trigonal NaHf2N3 (space group No. 164) (biaxial ε∥ = +1%, (0001) plane) was studied in BLYP, where its theoretical smallest direct gap equals 2.606 eV.
Within GGA-PBEsol, CuPbAsO4 (space group P-1) (+1.5% biaxial strain in the (001) plane) is found to have a theoretical smallest direct gap of 2.027 eV.
Ga6P3AsSb2 (space group P3m1) was studied in HSE, where its theoretical smallest direct gap equals 0.339 eV.
Within DSH, MgSc2GeO6 (space group R3) (on the lattice of MgSc2HfO6) is found to have a theoretical smallest direct gap of 6.548 eV.